First-principles data

[r²SCAN+rVV10] YbCaAs (I4/mmm) (remark: the magnetic order is undecided): largest atomic moment = 0.07 μB, magnetisation = 0.01 T, size of the spin polarisation at Fermi level = 67 %, lead of parallel spins over the best other order = 0.0 meV per magnetic atom
[r²SCAN+rVV10] NiMnGe (P4/nmm): density = 7.83 g/cm³, cohesive energy = 4.45 eV/atom, states at Fermi level = 0.27 per eV per atom